{"compound": "AgSe2O5", "space_group": "Pbcn", "method": "r2SCAN meta-GGA", "mh* along c [mₑ]": 1.5, "a-axis hole mass mh,a [mₑ]": 2.5, "b-axis hole effective mass [mₑ]": 24}